DFT results

## BaBi₃ intermetallic (space group Pm3̄m)
r²SCAN+rVV10, for the best-conducting or the mean polarisation results
energy ħω_pl of the lowest plasma resonance (highest-conductivity or mean polarisation): 10.50 eV